Calculated properties

| crystal | symmetry | case | theory | total magnetic moment per atom [μB/atom] |
|---|---|---|---|---|
| tetragonal Am2O2BrCl | P4mm, tetragonal | +1% biaxial strain in the (100) plane | r2SCAN meta-GGA | 2.0 |
| Sc4CoCu3 | P4/mmm | - | r2SCAN meta-GGA | 0.1 |
| L10 FeNi | P4/mmm | (110) surface, 3.5 Å film | mBEEF | 1.9 |
| rhombohedral Pa4PuO10 | R-3m, rhombohedral | - | r2SCAN meta-GGA | 0.5 |
| monoclinic Cu3TiCl2F6 | C2/m, monoclinic | - | r2SCAN+U | 0.1 |
| monoclinic Cs2Bi2NpS6 | C2/m, monoclinic | - | r2SCAN+rVV10 | 0.0 |
| tetragonal Sc2Co | I4/mcm, tetragonal | - | revPBE | 0.0 |
| triclinic Cu2IBr4 | P1, triclinic | - | r2SCAN+rVV10 | 0.1 |